First-principles data

| Compound | Space group | Case | Method | Result |
|---|---|---|---|---|
| Zn8Be8Ge16PN31 | P1 | (101) surface | r2SCAN meta-GGA | surface formation energy 1.9 J/m^2 |
| AuSn3Sb2 | Immm | - | r²SCAN+rVV10 | main component V<sub>zz</sub> of the EFG tensor at Sb -13.7 ×10²¹ V/m²; asymmetry parameter of the electric field gradient at Sb 0.86; modulus of the antimony nuclear quadrupole coupling e²Qq/h 180 MHz; highest pure quadrupole resonance frequency of antimony 48.7 MHz |
| Ca<sub>2</sub>Sb | P4/nmm | - | optB88-vdW | density of states within about 0.2 eV of the Fermi energy 1.115 states/eV per atom |
| BeGdRbSe<sub>3</sub> | Cmcm | - | r²SCAN+rVV10 | a-axis hole effective mass 0.28 m₀; hole mass along the b-axis 3.9 m₀; hole effective mass along c 8.0 m₀ |